DFT results

r2SCAN+U predicts that Fe3O2F4 (P1) has a volume of the unit cell of 204.7 Å³, a number of formula units Z of 2 and a volume per atom of 11.37 Å³. DFT (r2SCAN) gives Sr5InGa4 (P4/mmm) a volume of the unit cell (10 atoms) of 303.1 Å³ and a volume per atom of 30.31 Å³. DFT (PBEsol) predicts that Ti2Pd5Cu (I4/mmm) has a volume of the unit cell (Z = 2) of 227.0 Å³. DFT (r2SCAN) predicts that ZnNi2O3(O2) (C2/m) has a volume of the unit cell of 339.5 Å³ and a number of formula units Z of 4. r2SCAN+rVV10 gives BiCoSe2S (Pnma) a volume of the unit cell of 419.0 Å³ and a number of formula units Z of 4. DFT (r2SCAN) gives Sc4ZrAl (Cmmm) a volume of the unit cell of 270.2 Å³ and a number of atoms in the cell of 12. r2SCAN-L gives ZrCu3 (P63/mmc) a volume of the unit cell (Z = 2) of 117.6 Å³ and a volume per atom of 14.70 Å³. DFT (PBEsol) gives PbMg2SeTe2 (Imm2) a volume of the unit cell of 418.1 Å³ and a number of formula units Z of 2. DFT (r2SCAN) predicts that TiV2In (Fm-3m) has a volume of the unit cell (16 atoms) of 271.7 Å³. DFT (LDA) predicts that CuSnO2 (P4mm) has a volume of the unit cell (Z = 1) of 54.62 Å³. HSEsol predicts that Pb3O4 (red lead) (P4_2/mbc) has a volume of the unit cell (Z = 4) of 508.2 Å³. TM gives NdOs2Al2B (P4/mmm) (remark: doubtful: the cell isn't fully relaxed) a volume of the unit cell (Z = 1) of 97.01 Å³ and a volume per atom of 16.17 Å³. DFT (PBE) gives PbGe2SiSe5 (Cm) a volume of the unit cell of 472.5 Å³ and a number of formula units Z of 2. vdW-DF3-opt2 predicts that CuNb8Si2S16F6 (R3m) has a volume of the unit cell (hexagonal axes, Z = 3) of 1874 Å³ and a volume per atom of 18.93 Å³. DFT (r2SCAN) predicts that V5ReSi2 (P-4b2) has a volume of the unit cell of 426.9 Å³ and a number of formula units Z of 4. r2SCAN+rVV10 gives K5AsS4Br2 (Amm2) a volume of the unit cell of 771.4 Å³ and a number of formula units Z of 2.